Calculated properties

1. C14H12CuN4O4 in P21/c: r2SCAN+rVV10 Curie transition temperature 0.16 K, T_ord (mean field) 0.38 K, Weiss constant θ 0.38 K, total magnon bandwidth W_mag 0.40 meV
2. Sr2CoScPO3 in P4/nmm: r²SCAN Curie transition temperature 114 K, T_ord (mean field) 163 K, Weiss constant θ 163 K, total magnon bandwidth W_mag 203 meV; vs expt.: Curie-Weiss temperature 6.8 K (polycrystal, Curie-Weiss fit)
3. La5Sn3Se in P63/mcm: r²SCAN Curie transition temperature 94 K, T_ord (mean field) 132 K, Weiss constant θ 132 K, total magnon bandwidth W_mag 239 meV
4. Cs3RuF6 in C2/m: r²SCAN Curie transition temperature 0.28 K, T_ord (mean field) 0.37 K, Weiss constant θ 0.37 K, total magnon bandwidth W_mag 0.35 meV, spin wave stiffness D 1.3 meV Å², exchange stiffness coefficient 0.00 pJ/m